MnIr(101)/Zn(0001) interface
functional: r2SCAN+rVV10
work of separation: 3.33 J m⁻²
shortest interfacial contact distance: 2.63 angstrom
contact potential Vc: 0.877 eV

bilayer TaNi2TeSe
functional: r2SCAN+rVV10
remark: this method failed a lab check: work of separation
work of separation: 0.363 J m⁻²

Nb(110) on LaAlO₃(10−10)
functional: r2SCAN+rVV10
remark: this method failed a lab check: a work of adhesion's change between two substrates
work of separation: 1.78 J m⁻²
adhesion work (no more than twice the surface energy of the metal): 1.78 J m⁻²
contact angle: 106 degrees

TaSb₂(001)/NiSi₂(110) interface
functional: r2SCAN+rVV10
work of separation: 2.79 J m⁻²
shortest interfacial contact distance: 2.56 angstrom
contact potential Vc: -0.91 eV